Mn4AsTe3 (space group P-6m2, no. 187) by DFT (r2SCAN) -> unit cell volume 181.7 Å³, number of formula units Z 1
B6Sb5N (space group P31m, no. 157) by DFT-PBE -> unit cell volume (Z = 1) 189.3 Å³
2H-germanium carbide by DFT-PBE -> unit cell volume (Z = 2) 49.13 Å³
W6ReIr (space group Pm-3, no. 200) by DFT (r2SCAN) -> unit cell volume 125.0 Å³, number of formula units Z 1
MgZn5Te6 (space group P3m1, no. 156) by PBEsol+U -> unit cell volume (12 atoms) 339.9 Å³, volume per atom 28.33 Å³
Fr3CuAg2Sb2 (space group C2/m, no. 12) by DFT-PBEsol -> unit cell volume 578.7 Å³, number of atoms in the cell 16
CdCl2 (cadmium(II) chloride) (space group R-3m, no. 166) by rev-vdW-DF2 -> unit cell volume (hexagonal axes, Z = 3) 225.4 Å³
HfTaGe (space group P4/nmm, no. 129) by DFT-PBEsol -> unit cell volume 107.3 Å³, number of atoms in the cell 6, volume per atom 17.88 Å³
CsPbI3 (space group P63/mmc) by r2SCAN+rVV10 -> unit cell volume 469.6 Å³, number of formula units Z 2, volume per atom 46.96 Å³
rock-salt ScN (space group Fm-3m) by DFT-PBEsol -> unit cell volume 89.47 Å³, number of formula units Z 4, volume per atom 11.18 Å³
ZnBeGe2N4 (space group I-4, no. 82) by r2SCAN+rVV10 -> unit cell volume 162.7 Å³, number of formula units Z 2
RhO(OH) (rhodium(III) oxide hydroxide) (space group Pmn2_1, no. 31) by r2SCAN+rVV10 -> unit cell volume 65.28 Å³, number of atoms in the cell 8
Sc3InN4 (space group Pmmm, no. 47) by r2SCAN+rVV10 -> unit cell volume 93.02 Å³, number of formula units Z 1, volume per atom 11.63 Å³
Mg2Sc2Pt3 (space group R-3m, no. 166) by DFT (r2SCAN) -> unit cell volume (hexagonal axes, Z = 3) 389.0 Å³
WSb2F (space group P-3) by r2SCAN+rVV10 -> unit cell volume 1601 Å³, number of atoms in the cell 72
Ti3Ni5Al2 (space group P4/mmm, no. 123) by SevenNet-0 (machine-learned potential) -> unit cell volume 128.7 Å³, number of atoms in the cell 10